r2SCAN run on tetragonal Ca2AgAu3Al4 [P-4m2] finished: Fermi-level DOS including spin-orbit effects = 0.43 per eV per atom
r2SCAN run on cubic RhPdGe [F-43m] finished: ε″ (interband, 3 eV) = 11, ε″ (interband, 5 eV) = 7.8
r2SCAN with HSE06 band edges run on triclinic Cu2ZnSnSeS3 [P1], Sn monovacancy (V(Sn)), growth conditions giving the lowest defect formation energy (remark: further charges may be stable) finished: defect formation energy at the valence band maximum (q = -4) = 7.85 eV
HSE06 run on rhombohedral Bi3Mg2Sb3O14 [R-3m] finished: calculated Eg = 4.04 eV